Experiment gives unstrained Sr3V2O8 (rhombohedral, R-3m) an optical gap of 3.85 eV (fundamental absorption boundary, optical absorption). According to DFT-HSE06, palmierite-type strontium orthovanadate (+1.5% uniaxial deformation along [1-100], cell otherwise fixed) has a computed band gap of 5.2 eV.
At the SCAN level, Ag2Rh2O7 in Fd-3m, no. 227 shows a magnetic moment of 0.3 μB/atom.
According to DFT-r2SCAN, CuAuSb4 in Fdd2, no. 43 has a density of 8.355 g/cm³, a mean distance to the nearest neighbour of 2.682 Å, a lattice constant a of 10.76 Å, a lattice constant b of 13.23 Å, a lattice constant c of 8.349 Å and a mean distance from Cu to its 6 nearest neighbours of 2.669 Å.
At the r2SCAN+rVV10 level, WMo3Te2Se6 in P3m1 (at 600 K) shows a median speed (heat carriers along the worst direction) of 1.4 km/s and a median lifetime (heat carriers along the worst direction) of 77 ps.
At the r2SCAN+rVV10 and r2SCAN level, MgZnSe2 in Pmc21 shows a largest longitudinal e of 0.26 C/m², a largest longitudinal d of 4.5 pC/N, a largest shear d of 8.2 pC/N, a size of hydrostatic d of 0.3 pC/N, a largest longitudinal g of 60.9 mV m/N and a largest thickness coupling k2 of 0.9 %.
According to DFT-r2SCAN, CaCuO2 in Cmmm, no. 65 has a nearest neighbours (Cu–O) of 1.93 Å and a nearest neighbours (Ca–O) of 2.43 Å.
According to DFT-r2SCAN, U4Os7Si6 in Im-3m has a formation energy of -0.6 eV/atom.
According to SCAN0, In7AlN8 in P3m1 has a computed smallest direct gap of 1.767 eV.